Simulation summary

- CuAuBr4 [P42/m]: HSE06 calculated E_g^dir 1.33 eV
- rhombohedral Li4NCl [R-3m]: HSE06 calculated energy band gap 2.84 eV
- trigonal PbHg2F6 [P-3m1]: r2SCAN E_f -1.93 eV/atom
- orthorhombic Na2MnCl4 [Pbam]: r²SCAN+U ρ 2.55 g/cm3, energy relative to competing phases 6 meV per atom [lab value: density = 2.54 g/cm³ (Sr2PbO4 type, single crystal, X-ray density)]